Computed values

* half-Heusler TiNiGe (F-43m): MACE-MPA-0 (machine-learned potential) unit-cell volume 181.8 Å³, number of formula units Z 4
* CuZn2GaSe4 (Pmn21): r2SCAN+rVV10 volume of the unit cell (16 atoms) 351.8 Å³, volume per atom 21.99 Å³
* Li2YSn (Fm-3m): r²SCAN volume of the unit cell 310.7 Å³, number of formula units Z 4
* rhombohedral ZrBr2 (R3m): r2SCAN+rVV10 unit cell volume (hexagonal axes, Z = 3) 223.7 Å³